According to r²SCAN, monoclinic Cu2Ti2O5 (P2) has a net spin moment of 0.00 μ_B/atom.

According to r²SCAN, La2Cr2B3 (R-3m) has a ρ of 5.82 g/cc, an E_compound − E_competing phases of 108 meV/atom, a cohesive energy Ec of 5.02 eV per atom and a Fermi-level density of states of 0.26 per eV per atom.

According to r²SCAN, triclinic Li4In2Al2Se3S5 (P1) ((100)-plane biaxial strain: +1%, cell clamped out of plane) has an electron band mass of 0.36 m_0.

At the LDA level, rhombohedral CuPt (R-3m) shows a DOS near EF (about ±0.2 eV) of 0.541 states/eV per atom and a Fermi-surface average of vF of 6.167 10⁵ m/s.

At the r²SCAN level, SrGeRuO6 (P-31c) shows an electron band mass of 13.00 m_0.

At the r²SCAN level, PrLuO3 perovskite shows a strongest IR peak position of 357 cm-1, an intensity of the strongest infrared line of 707 km/mol, a total intensity of the IR-active modes of 4372 km/mol and a highest polar LO phonon frequency of 609 cm-1.

According to r2SCAN+rVV10, rhombohedral K3LuCl6 (R-3) has a calculated minimum direct band gap of 5.87 eV.

At the GGA-PBEsol level, monoclinic SnZn3Se2STe (Cm) (remark: without LO-TO splitting) shows a highest optical phonon frequency at Γ of 286 cm-1.